Simulation summary

* CaSnB2S6 in R-3, rhombohedral: r²SCAN average phonon frequency of the Ca atoms 163 cm-1, average phonon frequency of the Sn atoms 130 cm-1, average phonon frequency of the B atoms 627 cm-1, average phonon frequency of the S atoms 248 cm-1
* Sc2NiAl3 in R-3m, rhombohedral: r²SCAN heat of formation -0.6 eV/atom
* Mg2Cd3S4Se in Imm2, orthorhombic: PET-OMAD-S (machine-learned potential) (remark: without LO-TO splitting) highest phonon wavenumber at q = 0 (without LO–TO splitting) 366 cm-1
* Y3Cu2Au in P4/mmm, tetragonal: r²SCAN bulk modulus K 81 GPa
* CaAlTaO5 in C2/c, monoclinic, holes: r2SCAN with spin–orbit coupling thermopower at 300 K for a doping level of 1e+18 cm⁻³ 690 μV K⁻¹, thermopower at 300 K for a doping level of 1e+19 cm⁻³ 492 μV K⁻¹, thermopower at 300 K for a doping level of 1e+20 cm⁻³ 297 μV K⁻¹, thermopower at 300 K for a doping level of 1e+21 cm⁻³ 123 μV K⁻¹
* Nb3Mo5 in Im-3m: r²SCAN electric field gradient V_zz at Nb 0.80 ×10²¹ V/m², Nb quadrupolar asymmetry parameter η_Q 0.00, size of the Nb NMR quadrupolar coupling C_Q 6.22 MHz, highest-frequency Nb NQR line 1.04 MHz
* K2Mg2AsP in P4mm, tetragonal, antisite arsenic on the phosphorus sublattice (AsP), under the most favorable growth conditions for the defect: r2SCAN+rVV10 with HSE06 band edges E_form at the VBM (q = 0) -0.03 eV
* Hf2RuPdSb2 in I-42d, tetragonal, at 600 kelvin: r²SCAN κ_lat 6.0 W/m·K, lattice thermal conductivity without isotope scattering 6.0 W/m·K, lattice thermal conductivity of a polycrystal with 100 nm grains 4.1 W/m·K, phonon thermal diffusivity 3.0 mm²/s, volumetric heat capacity at constant volume 1.97 MJ/(m³ K), mode-heat-capacity-weighted average anharmonic linewidth as a percentage of frequency 1.1